DFT results

Crystal & Symmetry & Theory & Remark & Result \\
\hline
LaFe$_{3}$B$_{4}$O$_{12}$ & R32 & PET-OMat-S (machine-learned potential) & not the ground state & cell volume V (hexagonal axes, 60 atoms) 633.9 Å³; volume per atom 10.57 Å³ \\
CaMn(PO4)2 & C2/m & r2SCAN+U & - & conventional cell volume (24 atoms) 277.2 Å³ \\
Th$_{2}$AlSi$_{2}$ & Immm & DFT-r2SCAN & - & cell volume 223.4 Å³; number of formula units Z 2; volume per atom 22.34 Å³ \\
ZnNiFe$_{4}$O$_{8}$ & R3m & SevenNet-0 (machine-learned potential) & - & unit cell volume (hexagonal axes) 462.2 Å³; number of atoms in the cell 42 \\